formula & space group & theory & result \\
\hline
Au₄K₃ & Immm & DFT-r2SCAN & unit cell volume (Z = 2) 429.1 Å³ \\
BiSbNb2O8 & I-4 & r2SCAN+D3(BJ)-ATM & conventional cell volume 310.3 Å³; number of atoms in the cell 24; volume per atom 12.93 Å³ \\
Au₂InSb & P6̄m2 & DFT-r2SCAN & conventional cell volume (4 atoms) 91.58 Å³ \\
4H-tin disulfide & P6₃mc & DFT (LDA) & conventional cell volume (6 atoms) 130.0 Å³ \\